compound  theory  remark  result
hexagonal lanthanum (0001) on cubic barium fluoride (111)  r²SCAN+rVV10  this method failed a lab check: work of separation  ideal work of separation 0.524 J/m^2
R-3m Ca2PI(0001) on R-3c Al2O3(0001)  r²SCAN+rVV10  -  ideal work of separation 0.265 J/m^2; closest atomic contact across the interface 2.96 Å; potential step due to the interface dipole -0.987 eV
wurtzite-derived Mg2PN3 (100) on monoclinic tantalum pentoxide (100)  r²SCAN+rVV10  -  ideal work of separation 2.57 J/m^2; closest atomic contact across the interface 2.01 Å; potential step due to the interface dipole -2.58 eV
cubic HfW2 (111) on tetragonal molybdenum disilicide (110)  r²SCAN+rVV10  -  ideal work of separation 4.90 J/m^2; closest atomic contact across the interface 2.61 Å; interfacial contact potential 1.12 eV